r²SCAN, quasi-harmonic to first order, at constant pressure, with the electrons' part, if any predicts that N₁₆W₄Y₇Zr [P1̄, triclinic] has a r2SCAN-calculated heat capacity Cp at 300 K of 532 J/(mol K).
PBEsol, harmonic, at constant volume gives B₂Ta₃ [P4/mbm, tetragonal] a harmonic Cv(298 K) from PBEsol of 100.0 J/(mol K).
r²SCAN+rVV10 gives Ba₄BrI₂Ir [P2/m, monoclinic] an E_hull of 18 meV/atom, an atomisation energy per atom of 3.98 eV atom⁻¹, a density of states at the Fermi level of 0.57 per eV per atom, a Sommerfeld parameter γ from the bare DOS at EF of 10.80 mJ/(mol K²), a ρ_calc of 5.66 g/cm³ and a formation energy per atom including spin-orbit coupling of -1.353 eV atom⁻¹.
PBEsol+DMFT gives V4Al3 [I4/mmm] a γ of 11.753 mJ/(mol K²).
r²SCAN+rVV10 gives GeVTe3 [R-3] an E_hull of 44 meV/atom, an atomisation energy per atom of 3.61 eV atom⁻¹, a density of states at the Fermi level of 0.09 per eV per atom, a Sommerfeld parameter γ from the bare DOS at EF of 1.10 mJ/(mol K²), a ρ_calc of 5.97 g/cm³ and a formation energy per atom including spin-orbit coupling of -0.306 eV atom⁻¹.
DFT (r2SCAN) gives AlF₆Ir [R3̄, rhombohedral] a linear CTE α_avg (300 K) of 12.73 ppm/K, a Gruneisen gamma at 300 K of 0.713, a heat capacity Cp at 300 K of 154.40 J/(mol K) and an entropy (298.15 K) of 150.96 J/(mol K).
DFT (r2SCAN) predicts that AgGa₃Sr₂ [Pmm2, orthorhombic] has an E_hull of 41 meV/atom, an atomisation energy per atom of 2.98 eV atom⁻¹, a density of states at the Fermi level of 0.29 per eV per atom, a Sommerfeld parameter γ from the bare DOS at EF of 4.14 mJ/(mol K²) and a ρ_calc of 5.25 g/cm³.
DFT (r2SCAN) predicts that Zr2Au3 [P4/nmm] has an E_hull of 20 meV/atom, an atomisation energy per atom of 4.96 eV atom⁻¹, a density of states at the Fermi level of 0.41 per eV per atom, a Sommerfeld parameter γ from the bare DOS at EF of 4.80 mJ/(mol K²), a ρ_calc of 13.36 g/cm³ and a formation energy per atom including spin-orbit coupling of -0.656 eV atom⁻¹.
PBEsol+DMFT predicts that IrMoPt₈ [P4/m, tetragonal] has a γ of 22.04 mJ/(mol K²).
PBEsol+DMFT gives AuMoZr₂ [P4/mmm, tetragonal] a γ of 7.328 mJ/(mol K²).
r²SCAN+rVV10 predicts that C₁₂H₁₂Ag₂N₈Zn [P4̄2₁c, tetragonal] has a vibrational entropy at 50 K of 56 J/(mol K), a vibrational entropy at 100 K of 147 J/(mol K), a vibrational entropy at 200 K of 298 J/(mol K), a vibrational entropy at 298 K of 420 J/(mol K), a vibrational entropy at 600 K of 742 J/(mol K) and a vibrational entropy at 1000 K of 1068 J/(mol K).
PBEsol+DMFT predicts that dititanium carbide (Ti2C) [Pnnm, orthorhombic] (in the unit cell of Sc₂C) has a γ of 7.467 mJ/(mol K²).